Task: estimate the r2SCAN+rVV10 result for Ba3Al2P4 (C2/c).
Answer: net magnetic moment 0.00 μB/formula unit

Q: What does r2SCAN meta-GGA give for NaZnAl (Imma)?
A: The net magnetic moment is 0.00 μB/formula unit.

Q: What does GGA-PBEsol give for Co5In3 (Im-3m) (remark: another spin order may be lower)?
A: The net magnetic moment is 5.20 μB/formula unit.

Task: estimate the r2SCAN+rVV10 result for Co2NiAl (P4/mmm) (remark: other calculations of this phase find no net moment).
Answer: net magnetic moment 3.11 μB/formula unit

Q: What does PBE+D3 give for rutile FeF2 (remark: D3 may have made this false; in its own antiferromagnetic order)?
A: The net magnetic moment is 0.00 μB/formula unit.

Task: estimate the r2SCAN meta-GGA result for Zr2TiAuO (P4/mmm).
Answer: net magnetic moment 0.00 μB/formula unit

Q: What does r2SCAN meta-GGA give for LaBiAl2O6 (R3)?
A: The net magnetic moment is 0.00 μB/formula unit.

Task: estimate the HSE06 hybrid DFT result for Co6Sn5Al (Cmmm) (remark: another spin order may be lower).
Answer: net magnetic moment 5.65 μB/formula unit

Q: What does r2SCAN+rVV10 give for Na5WSbSe8 (C2)?
A: The net magnetic moment is 0.00 μB/formula unit.

Q: What does r2SCAN meta-GGA give for Pd7SnSb2 (P21/m)?
A: The net magnetic moment is 0.00 μB/formula unit.

Task: estimate the DFT-LDA result for Ti3Mn3InP (Amm2).
Answer: net magnetic moment 0.49 μB/formula unit

Task: estimate the r2SCAN meta-GGA result for LiBC4N4 (P-43m).
Answer: net magnetic moment 0.00 μB/formula unit

Task: estimate the r2SCAN meta-GGA result for SrIn3 (P63/mmc).
Answer: net magnetic moment 0.00 μB/formula unit

Q: What does r2SCAN meta-GGA give for Mo24ZnSi7 (Im-3)?
A: The net magnetic moment is 0.00 μB/formula unit.

Q: What does r2SCAN meta-GGA give for ZnBe3Se4 (I-42m)?
A: The net magnetic moment is 0.00 μB/formula unit.

Q: What does r2SCAN meta-GGA give for Th2Mn12P7 (P-6)?
A: The net magnetic moment is 0.00 μB/formula unit.